DFT results

ZrTeSe (F-43m)
functional: r2SCAN+rVV10
magnetic moment: 0.00 μB per formula unit

YFeGe (I4/mmm)
functional: DFT (PBEsol)
magnetic moment: 0.22 μB per formula unit

Tl2NiSnTe4 (I-42m)
functional: DFT (PBEsol)
remark: another spin order may be lower
magnetic moment: 0.54 μB per formula unit

Ba4Ag3Si20 (P-43n)
functional: DFT (r2SCAN)
magnetic moment: 0.00 μB per formula unit

NaFeAs (P4/nmm)
functional: DFT (r2SCAN)
magnetic moment: 0.00 μB per formula unit

Eu2Co2O2SeS (P3m1)
functional: DFT (r2SCAN)
magnetic moment: 8.0 μB per formula unit

HfTi3C4 (R-3m)
functional: DFT (r2SCAN)
magnetic moment: 0.00 μB per formula unit

TiIrSn (F-43m)
functional: DFT (PBE)
magnetic moment: 0.34 μB per formula unit

Sc4SiS2 (Cmc21)
functional: DFT (r2SCAN)
magnetic moment: 0.00 μB per formula unit

BaCuAuO4 (C2/m)
functional: DFT (r2SCAN)
magnetic moment: 0.00 μB per formula unit

MoHg8As7P8 (P1)
functional: r2SCAN+rVV10
magnetic moment: 0.00 μB per formula unit

PbLa2Se4 (I-42d)
functional: HSE06+D3
magnetic moment: 0.00 μB per formula unit

U4Te3O4 (I4/mmm)
functional: DFT (PBEsol)
magnetic moment: 9.94 μB per formula unit

Co4Al2InGe (Pmmm)
functional: r2SCAN+rVV10
remark: another spin order may be lower
magnetic moment: 2.24 μB per formula unit

Er2O2S (P-3m1)
functional: hybrid DFT (HSE06)
remark: other calculations of this phase find no net moment
magnetic moment: 6.0 μB per formula unit

NiPd4 (P-3m1)
functional: DFT (r2SCAN)
magnetic moment: 2.32 μB per formula unit

Sr3RuO6 (C2/m)
functional: TM
remark: another spin order may be lower
magnetic moment: 2.0 μB per formula unit

Ir3Sn7 (Im-3m)
functional: DFT (PBEsol)
magnetic moment: 0.00 μB per formula unit

Co4Ge (R-3m)
functional: DFT (r2SCAN)
magnetic moment: 6.84 μB per formula unit

RbLiMn3O6 (C2)
functional: PBE+U
remark: another spin order may be lower
magnetic moment: 5.00 μB per formula unit

Ca7Sb3O2 (I4/mmm)
functional: DFT (r2SCAN)
magnetic moment: 0.00 μB per formula unit

Zr5Al3 (I4/mcm)
functional: DFT (PBEsol)
remark: the magnetic order is undecided
magnetic moment: 0.33 μB per formula unit

GdEu2Ni7B2 (P63/mmc)
functional: PBE+U
remark: another spin order may be lower
magnetic moment: 21.46 μB per formula unit

MoMnSn4 (I422)
functional: DFT (r2SCAN)
magnetic moment: 3.49 μB per formula unit